r2SCAN+rVV10 predicts that CeHBr2 [R3m, #160] has a net spin moment of 0.00 Bohr magnetons per atom. r2SCAN meta-GGA predicts that Ce2GaNbN5 [Cmc2_1, #36] has a net spin moment of 0.00 Bohr magnetons per atom.